[r2SCAN+rVV10] Ga2SnO3 (C2/m), non-spin-polarized: volume = 13.4 Å³ per atom
[DFT (PBEsol)] Hf2Al (I4/mmm): volume = 19.7 Å³ per atom
[DFT (r2SCAN)] Ta4Cu2Ni (Cmmm): volume = 14.9 Å³ per atom
[DFT (r2SCAN)] PtAgSn2 (P-3m1): volume = 21.8 Å³ per atom
[DFT (PBEsol)] Mo4Ir2PtAg (Pmm2), (001) in-plane biaxial strain of +2.25%: volume = 15.3 Å³ per atom
[r2SCAN+rVV10] Rb2ReBr2Cl4 (I4/mmm): volume = 28.4 Å³ per atom
[DFT (r2SCAN)] AcGaF6 (R-3m): volume = 12.8 Å³ per atom
[hybrid DFT (HSE06)] Ba3Pb3TiNb4O18 (R3m): volume = 13.6 Å³ per atom
[DFT (r2SCAN)] Cd2Sn2BiAs3 (C2): volume = 30.5 Å³ per atom
[DFT (r2SCAN)] BaGa4O7 (Pm): volume = 13.0 Å³ per atom
[DFT (r2SCAN)] Ca2TeO5 (P21/c): volume = 13.1 Å³ per atom
[DFT (r2SCAN)] Na2Cu3O4 (Immm): volume = 11.0 Å³ per atom